DFT results

Cu1 Si1 Sr1 (No. 194) was studied in r2SCAN, where its unit cell volume equals 135.2 Å³ and its number of formula units Z equals 2.